Simulation summary

PET-OMat-S (machine-learned potential) gives AgCuTi in P3m1 a volume of the unit cell of 46.98 Å³, a number of formula units Z of 1 and a volume per atom of 15.66 Å³.

r2SCAN+U predicts that InVO₃ in Ibca has a volume of the unit cell of 940.8 Å³ and a number of formula units Z of 16.

DFT (LDA) predicts that KRb3I4 in Cmmm has a unit-cell volume of 697.6 Å³, a number of formula units Z of 2 and a volume per atom of 43.60 Å³.

PBE+U predicts that zinc-blende ZnS in F-43m has a unit-cell volume of 157.6 Å³ and a number of formula units Z of 4.

EAM (force field) gives hcp cobalt metal a volume of the unit cell (2 atoms) of 22.27 Å³.

PET-OMAD-S (machine-learned potential) gives MgYPdAu in F4̄3m a volume of the conventional unit cell (Z = 4) of 307.2 Å³.

DFT (LDA) predicts that NaCl-type magnesium selenide has a cell volume V (8 atoms) of 156.8 Å³.

r2SCAN0 predicts that Ba₂Hf₇O₁₆ in R3̄ has a unit cell volume (hexagonal axes) of 959.2 Å³ and a number of atoms in the cell of 75.

DFT (r2SCAN) predicts that MgPb₃S₃Se in R3m has a unit-cell volume (hexagonal axes) of 599.9 Å³ and a number of atoms in the cell of 24.

DFT (PBEsol) gives Pt2In3 in P-3m1 a conventional cell volume of 99.15 Å³, a number of formula units Z of 1 and a volume per atom of 19.83 Å³.

DFT (PBEsol) predicts that Na₂LiAs in P6₃/mmc has a cell volume V of 171.6 Å³ and a number of formula units Z of 2.

DFT (r2SCAN) gives CaMgAuIn in Cmc2₁ a unit-cell volume of 374.9 Å³ and a number of formula units Z of 4.

HSE06+D3 predicts that HfSn2S3Se3 in R3 has a unit cell volume (hexagonal axes, Z = 3) of 680.4 Å³ and a volume per atom of 25.20 Å³.

DFT (PBE) predicts that RuGe in Pm3̄m has a unit cell volume (2 atoms) of 27.96 Å³.

DFT (r2SCAN) gives Y₂SiS in P4/mmm a conventional cell volume (4 atoms) of 92.66 Å³ and a volume per atom of 23.16 Å³.

HSEsol gives MgZr₂C in R3̄m a cell volume V (hexagonal axes) of 220.5 Å³ and a number of atoms in the cell of 12.